Ba$_2$BN$_2$F (space group Pnma); DFT (r2SCAN); clamped-ion dielectric permittivity ε(∞) 3.63; phonon contribution to the static permittivity 9.25; index of refraction 1.91; Δn 0.127; R (below E$_g$) 0.097; electronic dipole polarizability 13.1 Å³ per formula unit
LaPtAl$_4$Ge$_2$ (space group R$\bar{3}$m), using the LaNiAl$_4$Ge$_2$ cell parameters; DFT-PBEsol; lowest optical-branch frequency at the BZ center (negative for an imaginary mode) 66.13 cm^-1